DFT results

At the r²SCAN+U level, La4Ti9Si4O30 in C2/m shows a total magnetic moment per atom of 0.1 μ_B/atom.

At the OFR2 level, VRuAgAu in Pmmm (remark: doubtful) shows a total magnetic moment per atom of 0.3 μ_B/atom.

According to r²SCAN+U, KCr2ThO8 in C2 has a total magnetic moment per atom of 0.1 μ_B/atom.

According to r²SCAN, Ce2HTe2F in P-6m2 has a total magnetic moment per atom of 0.3 μ_B/atom.